WRuIr2 (Cmcm) by r²SCAN → shear modulus 224 GPa, elastic modulus 559 GPa
BaAuAl2Ge (I4mm) by r²SCAN → shear modulus 40 GPa, elastic modulus 99 GPa
BaSrNi4Si2 (P-6m2) by r²SCAN → shear modulus 33.1 GPa, elastic modulus 87.6 GPa, Poisson ratio 0.33, crystallographic density Dx 5.64 g/cm³, incompressibility K 80.9 GPa, A^U 3.0
PdRhO4 (P2/m) by r²SCAN → shear modulus 98 GPa, elastic modulus 255 GPa
La2PtZn3 (Pmm2) by r²SCAN → shear modulus 19.5 GPa, elastic modulus 53.5 GPa, Poisson ratio 0.37, crystallographic density Dx 8.16 g/cm³, incompressibility K 67.4 GPa, A^U 0.49
Fe5Ir (Cmmm) by r²SCAN → shear modulus 82 GPa
SrRhGe2 (Cmcm) by r²SCAN → shear modulus 30.2 GPa, elastic modulus 81.1 GPa, Poisson ratio 0.34, crystallographic density Dx 6.60 g/cm³, incompressibility K 83.9 GPa, A^U 0.50
Zn2CoMnO4 (Pm) by r²SCAN+U → shear modulus 35 GPa, elastic modulus 96 GPa
InGa4S7 (Pmn2_1) by r²SCAN+rVV10 → shear modulus 18.6 GPa, elastic modulus 45.5 GPa, Poisson ratio 0.23, crystallographic density Dx 3.65 g/cm³, incompressibility K 27.6 GPa, A^U 0.47
Rb3As (rubidium arsenide) (P6_3/mmc) by r²SCAN+rVV10 → shear modulus 6.0 GPa, elastic modulus 15.7 GPa, Poisson ratio 0.30, crystallographic density Dx 3.30 g/cm³, incompressibility K 13.4 GPa, A^U 0.93
ScRh4CuIn2 (P4/mmm) by r²SCAN → shear modulus 71.2 GPa, elastic modulus 188 GPa, Poisson ratio 0.32, crystallographic density Dx 10.1 g/cm³, incompressibility K 175 GPa, A^U 0.49
Co13Ir2 (P-1) by r²SCAN → shear modulus 107 GPa, elastic modulus 274 GPa
InSiS3 (C2/m) by r²SCAN+rVV10 → shear modulus 18.7 GPa, elastic modulus 47.3 GPa, Poisson ratio 0.27, crystallographic density Dx 3.63 g/cm³, incompressibility K 28.8 GPa, A^U 3.1
calcite calcium carbonate (R-3c) by r²SCAN → shear modulus 33.4 GPa, elastic modulus 88.4 GPa, Poisson ratio 0.32, crystallographic density Dx 2.71 g/cm³, incompressibility K 79.3 GPa, A^U 1.9 [experimental value: shear modulus 32 GPa (calcite, isotropic polycrystal average), Young's modulus 88.3 GPa (polycrystal, 298 K, pressed powder compact, extrapolated to zero porosity, four-point beam flexure), Poisson's ratio 0.314 (calcite, 298 K, Hill average from measured single-crystal stiffnesses, ultrasonic pulse), density 2.71 g/cm³ (trigonal (marble)), bulk modulus 73.2 GPa (calcite)]
CaBe2Ge2-type HoIr2Si2 by r²SCAN → shear modulus 70.1 GPa, elastic modulus 188 GPa, Poisson ratio 0.34, crystallographic density Dx 12.2 g/cm³, incompressibility K 198 GPa, A^U 0.02
Rb3TlRe4Se10 (R3) by r²SCAN+rVV10 → shear modulus 13 GPa, elastic modulus 33 GPa
Ba2Ni2Ga3 (C2/m) by r²SCAN → shear modulus 27.1 GPa, elastic modulus 70.9 GPa, Poisson ratio 0.31, crystallographic density Dx 6.56 g/cm³, incompressibility K 59.9 GPa, A^U 1.7
Sc4MgCuGa2 (R-3m) by r²SCAN → shear modulus 47.5 GPa, elastic modulus 119 GPa, Poisson ratio 0.25, crystallographic density Dx 4.45 g/cm³, incompressibility K 79.5 GPa, A^U 0.82
Mg4Au3Ga (P4/mmm) by r²SCAN → shear modulus 28.1 GPa, elastic modulus 75.4 GPa, Poisson ratio 0.34, crystallographic density Dx 8.86 g/cm³, incompressibility K 78.4 GPa, A^U 3.3
CuAuSe4 (P2_1/m) by r²SCAN → shear modulus 23.7 GPa, elastic modulus 59.2 GPa, Poisson ratio 0.25, crystallographic density Dx 7.06 g/cm³, incompressibility K 32.4 GPa, A^U 2.2
Sc3PtGa2AlGe2 (Amm2) by r²SCAN → shear modulus 60.3 GPa, elastic modulus 153 GPa, Poisson ratio 0.27, crystallographic density Dx 6.79 g/cm³, incompressibility K 109 GPa, A^U 0.44
Ca2TaWN5 (Cmc2_1) by r²SCAN → shear modulus 48.0 GPa, elastic modulus 115 GPa, Poisson ratio 0.19, crystallographic density Dx 7.09 g/cm³, incompressibility K 51.1 GPa, A^U 3.9
Pr2PtZn (P2_1/m) by r²SCAN → shear modulus 18 GPa, elastic modulus 49 GPa
Ti2TaSb (P4/mmm) by r²SCAN → shear modulus 79.5 GPa, elastic modulus 201 GPa, Poisson ratio 0.27, crystallographic density Dx 9.19 g/cm³, incompressibility K 144 GPa, A^U 0.24